DFT results

Compound & Space group & Theory & Result \\
\hline
Pb₂AsNbO₆ & Pmm2, #25 & r2SCAN meta-GGA & unit cell volume 148.8 Å³; number of formula units Z 1; volume per atom 14.88 Å³ \\
Ir-Ni compound IrNi₃ & Pmm2, #25 & BLYP & unit cell volume (4 atoms) 50.62 Å³ \\
Rb2Ag2SnCl6 & C2/m & r2SCAN+rVV10 & unit cell volume 655.6 Å³; number of formula units Z 2 \\
gold scandium oxide (AuScO₂) & R3̄m, #166 & r2SCAN+rVV10 & unit cell volume (hexagonal axes) 163.7 Å³; number of formula units Z 3 \\
C₈H₈N₂O₂ & C2/c, #15 & r2SCAN+D3(BJ) & unit cell volume 716.6 Å³; number of formula units Z 4 \\
H₆MnO₃F₃ & R3m, #160 & PET-OMat-S (machine-learned potential) & unit cell volume (hexagonal axes, 39 atoms) 415.0 Å³ \\
Ru-Rh compound Ru₅Rh & C2/m, #12 & MACE-MPA-0 (machine-learned potential) & unit cell volume (Z = 4) 333.5 Å³ \\
Np-Fe-Rh compound NpFeRh₂ & P4/mmm, #123 & r2SCAN meta-GGA & unit cell volume (Z = 1) 64.28 Å³ \\
barium tin iodide (Ba₃SnI₈) & P3m1, #156 & rev-vdW-DF2 & unit cell volume (Z = 1) 577.3 Å³ \\
magnesium rhodium silicide (MgRh₂Si) & Fm3̄m, #225 & DFT (PBEsol) & unit cell volume 209.4 Å³; number of atoms in the cell 16 \\
rutile-type IrO₂ & - & DFT (PBE) & unit cell volume (Z = 2) 65.04 Å³ \\
barium lanthanum indium nitride (BaLa₂InN) & P4/mmm, #123 & MS-B86bl & unit cell volume (Z = 1) 146.6 Å³ \\
SnSi₃O₈ & P3m1, #156 & MACE-MPA-0 (machine-learned potential) & unit cell volume 237.2 Å³; number of formula units Z 1 \\
alpha-SrSi₂ & - & DFT (PBE) & unit cell volume 281.8 Å³; number of formula units Z 4 \\
TaZr₂C₂N & I4/mmm, #139 & r2SCAN meta-GGA & unit cell volume (12 atoms) 145.5 Å³ \\
Sr-La-Cu-Ag compound SrLa₂Cu₃Ag₃ & P6̄2m, #189 & DFT (PBEsol) & unit cell volume (9 atoms) 201.0 Å³ \\
ZrV6Mn2 & C2/m & DFT (PBEsol) & unit cell volume 236.8 Å³; number of atoms in the cell 18 \\
ScPdAgZn & F-43m & HSE06 hybrid DFT & unit cell volume 270.1 Å³; number of formula units Z 4 \\
AlLiP₂Se₆ & P3̄1c, #163 & r2SCAN meta-GGA & unit cell volume (20 atoms) 483.2 Å³ \\
BaGeH₃ & C2/m, #12 & HSE06 hybrid DFT & unit cell volume 351.8 Å³; number of formula units Z 4 \\
AuSc₂LiO₂Te₂ & P4̄m2, #115 & MACE-MPA-0 (machine-learned potential) & unit cell volume (8 atoms) 145.5 Å³ \\
indium gallium gold oxide (In₂GaAuO₆) & P1̄, #2 & DFT (PBEsol) & unit cell volume (10 atoms) 115.7 Å³; volume per atom 11.57 Å³ \\
inverse perovskite InLa₃O & - & r2SCAN meta-GGA & unit cell volume 131.5 Å³; number of formula units Z 1 \\
C₁₆H₁₆NOP & P2₁, #4 & r2SCAN+rVV10 & unit cell volume (Z = 2) 669.9 Å³ \\